DFT results

## ordered Hf0.5Ti1.5Si (Fmm2, orthorhombic)
DFT (r2SCAN) results
cell volume V (24 atoms): 389.9 Å³